First-principles data

DFT (r2SCAN) predicts that Ba2PN3 in No. 2 has an effective mass of holes at 19° to the b-axis of 1.6 m_0, a valence-band hole effective mass at an angle of 25° to the reciprocal axis c* of 1.7 m_0 and a m_h* (27° from a) of 4.7 m_0.
r2SCAN+rVV10 predicts that KLaMgBr6 in No. 163 has a m_h* (ab plane) of 15 m_0 and a hole effective mass along c of 2.4 m_0.
r2SCAN+rVV10 predicts that C12H10N4O2 in C2/c has a m_h* normal to the bc plane of 5.6 m_0, a m_h* (∥ b) of 5.9 m_0 and a hole effective mass along c of 42 m_0.
r2SCAN+rVV10 gives C10H13ClN4O3 in No. 2 an effective mass of holes at 11° to the b-axis of 8.9 m_0, an effective mass of holes at 14° to the bc-plane normal of 13 m_0 and a valence-band hole effective mass at an angle of 14° to the reciprocal axis c* of 15 m_0.
r2SCAN+rVV10 gives CsRbCdCl4 in No. 107 a m_h* (ab plane) of 1.2 m_0 and a hole effective mass along c of 20 m_0.
r2SCAN+U gives Sr2AcCoO5 in No. 140 a m_h* (ab plane) of 1.6 m_0 and a hole effective mass along c of 3.2 m_0.
DFT (r2SCAN) predicts that Ba5Ta2O10 in No. 36 has a hole effective mass along c of 10 m_0.
DFT (r2SCAN) predicts that pinchite (Hg5O4Cl2) has a m_h* (∥ b) of 0.75 m_0, a hole mass along the a-axis of 1.8 m_0 and a hole effective mass along c of 6.8 m_0.
DFT (r2SCAN) predicts that Cm2O3 in No. 164 has a m_h* (ab plane) of 3.4 m_0 and a hole effective mass along c of 3.6 m_0.
r2SCAN+rVV10 predicts that C11H16N3O8P in No. 2 has an effective mass of holes at 4° to the bc-plane normal of 11 m_0 and an effective mass of holes at 5° to the b-axis of 26 m_0.
DFT (r2SCAN) predicts that K2SrCeF8 in No. 119 has a m_h* (ab plane) of 10 m_0 and a hole effective mass along c of 4.7 m_0.
DFT (r2SCAN) predicts that Ga5P3Se2S in Pmm2 has a hole mass along the a-axis of 0.40 m_0 and a hole effective mass along c of 2.0 m_0.
DFT (r2SCAN) predicts that Hf2CoIrBi2 in No. 6 has a m_h* (∥ b) of 0.39 m_0, an effective mass of holes at 5° to the bc-plane normal of 0.56 m_0 and a hole effective mass m_h* at 5° from [001] of 2.2 m_0.
DFT (r2SCAN) predicts that HfNbO4 in No. 109 has a m_h* (ab plane) of 2.1 m_0 and a hole effective mass along c of 36 m_0.
DFT (r2SCAN) predicts that LiSrP3O9 in No. 2 has an effective mass of holes in a direction inclined at 21° to [110] of 6.8 m_0, an effective mass of holes in a direction inclined at 27° to [1−10] of 13 m_0 and a valence-band hole effective mass at an angle of 14° to the reciprocal axis c* of 48 m_0.
DFT (r2SCAN) gives Y2Cu2O5 in No. 33 a hole mass along the a-axis of 11 m_0, a hole effective mass along c of 11 m_0 and a m_h* (∥ b) of 17 m_0.
r2SCAN+rVV10 gives Rb2C6O4Br2·2H2O in No. 14 a m_h* (∥ b) of 1.4 m_0 and a hole mass along the a-axis of 12 m_0.
r2SCAN+rVV10 gives SnCl2·2H2O in No. 14 a m_h* (∥ b) of 3.8 m_0, a hole effective mass m_h* at 4° from [001] of 5.2 m_0 and an effective mass of holes at 4° to the bc-plane normal of 14 m_0.
DFT (r2SCAN) predicts that RbPu4O12 in No. 12 has a hole effective mass m_h* at 13° from [001] of 2.3 m_0, a m_h* (∥ b) of 4.4 m_0 and an effective mass of holes at 13° to the bc-plane normal of 7.6 m_0.
DFT (r2SCAN) gives Ac2ScInO6 in P21/c an effective mass of holes in a direction inclined at 21° to [101] of 1.1 m_0, a m_h* (∥ b) of 1.3 m_0 and an effective mass of holes in a direction inclined at 14° to [10−1] of 1.8 m_0.
r2SCAN+rVV10 gives C4H14F5InN2 in No. 72 a hole mass along the a-axis of 5.4 m_0, a hole effective mass along c of 16 m_0 and a m_h* (∥ b) of 17 m_0.
DFT (r2SCAN) gives Na2CoH5 in No. 123 a hole effective mass along c of 4.7 m_0.
r2SCAN+rVV10 predicts that CsPbPS4 in Pnma has a m_h* (∥ b) of 1.9 m_0, a hole effective mass along c of 3.5 m_0 and a hole mass along the a-axis of 28 m_0.
r2SCAN+rVV10 predicts that ScPSe3S in P-1 has an effective mass of holes at 9° to the b-axis of 1.0 m_0, an effective mass of holes in a direction inclined at 10° to [10−1] of 1.8 m_0 and an effective mass of holes in a direction inclined at 18° to [101] of 4.6 m_0.